Calculated properties

compound	symmetry	method	wavelength at the reflectance minimum [nm]	reflectance at the dip [%]
La<sub>2</sub>ON	P-3m1	r²SCAN	480	18